| compound | symmetry | functional | remark | extinction coefficient κ (λ = 589 nm) |
|---|---|---|---|---|
| Hf2VSi2 | P4/mbm | GGA-PBEsol | doubtful: two programs disagree under PBEsol | 2.875 |
| YLu2Au3 | P4/mmm | r²SCAN | doubtful | 2.460 |